DFT results

r²SCAN+D3(BJ) gives Mg3CdAt8 [I-42m] a cell volume of 1047 Å³ and a number of formula units Z of 2.
DFT (PBEsol) predicts that HfZr3Se8 [I-42m] has a unit cell volume of 560.3 Å³ and a number of atoms in the cell of 24.
r²SCAN+rVV10 gives AuTlS2 [P2_1/c, No. 14] a volume of the unit cell (16 atoms) of 388.8 Å³ and a volume per atom of 24.30 Å³.
DFT (PBE) gives TiMoN2 [P-6m2, No. 187] a unit cell volume (Z = 1) of 39.28 Å³.